{"formula": "MnFe₂O₂F₄", "sg": "Pbcn, no. 60", "xc": "r2SCAN+U", "net magnetic moment [μB per formula unit]": 0.00}
{"formula": "Sr₂TiTaO₆", "sg": "I4/m, no. 87", "xc": "r2SCAN", "net magnetic moment [μB per formula unit]": 0.00}
{"formula": "Ni₂Fe₁₀O₁₅(SeO₃)₂", "sg": "R3̄c, no. 167", "xc": "r2SCAN+U+rVV10", "net magnetic moment [μB per formula unit]": 0.00}
{"formula": "Lu₂Hf₃O₉", "sg": "P1, no. 1", "xc": "PBE", "net magnetic moment [μB per formula unit]": 0.00}
{"formula": "A15 niobium-tin", "xc": "r2SCAN+rVV10", "net magnetic moment [μB per formula unit]": 0.5}
{"formula": "SrYAl6", "sg": "P4/nmm", "xc": "r2SCAN", "net magnetic moment [μB per formula unit]": 0.00}
{"formula": "CoCuSn4", "sg": "P4/mmm", "xc": "r2SCAN", "net magnetic moment [μB per formula unit]": 0.00}
{"formula": "Cr₄Fe₂PtNi₃", "sg": "P4mm, no. 99", "xc": "PBEsol", "remark": "doubtful; another spin order may be lower", "net magnetic moment [μB per formula unit]": 4.86}
{"formula": "Cr₂GeO₅", "sg": "P1̄, no. 2", "xc": "r2SCAN", "net magnetic moment [μB per formula unit]": 0.00}
{"formula": "VMn₂Al₅", "sg": "I4/mmm, no. 139", "xc": "r2SCAN", "net magnetic moment [μB per formula unit]": 4.61}
{"formula": "USCl₉", "sg": "P2₁2₁2₁, no. 19", "xc": "r2SCAN+rVV10", "net magnetic moment [μB per formula unit]": 0.00}
{"formula": "nickel orthosilicate", "sg": "Fd3̄m, no. 227", "xc": "PBEsol", "remark": "doubtful; other calculations of this phase find no net moment", "net magnetic moment [μB per formula unit]": 4.00}
{"formula": "Zr6ON5", "sg": "C2/m", "xc": "r2SCAN", "net magnetic moment [μB per formula unit]": 0.00}
{"formula": "Sr₂PaO₄", "sg": "Pbam, no. 55", "xc": "r2SCAN+rVV10", "net magnetic moment [μB per formula unit]": 0.00}
{"formula": "Zr₃Co₂RuSb₃", "sg": "P3m1, no. 156", "xc": "r2SCAN", "net magnetic moment [μB per formula unit]": 0.00}
{"formula": "CoPt₂Pd", "sg": "P4/mmm, no. 123", "xc": "TASK", "net magnetic moment [μB per formula unit]": 3.27}